DFT results

r²SCAN+U run on TlMnF4·H2O (C2/c, no. 15) finished: conduction-band density-of-states effective mass = 3.2 m0, effective conduction band density of states (300 K) = 1.4e+20 per cm³, energy distance to the next-lowest conduction band with the same spin orientation = 0.00 eV, exchange splitting between the conduction band minima of the two spin channels = 0.15 eV, hole eff. mass = 16 m0, density of states effective mass of holes = 10 m0
r²SCAN+rVV10 run on C21H28N2O6 (P1) finished: conduction-band density-of-states effective mass = 12 m0, effective conduction band density of states (300 K) = 1.1e+21 per cm³, energy difference between the first and second conduction bands = 1.05 eV, hole eff. mass = 2.2 m0, density of states effective mass of holes = 5.7 m0, effective valence band density of states (300 K) = 3.4e+20 per cm³
r²SCAN run on IrScZn4 (F-43m, no. 216) finished: conduction-band density-of-states effective mass = 4.6 m0, effective conduction band density of states (300 K) = 2.5e+20 per cm³, energy difference between the first and second conduction bands = 0.17 eV, hole eff. mass = 0.19 m0, density of states effective mass of holes = 0.63 m0, effective valence band density of states (300 K) = 1.3e+19 per cm³
r²SCAN+rVV10 run on Br2ClMgTl (P4/mmm, no. 123) finished: conduction-band density-of-states effective mass = 0.34 m0, effective conduction band density of states (300 K) = 5e+18 per cm³, energy difference between the first and second conduction bands = 1.36 eV, hole eff. mass = 1.2 m0, density of states effective mass of holes = 4.1 m0, effective valence band density of states (300 K) = 2e+20 per cm³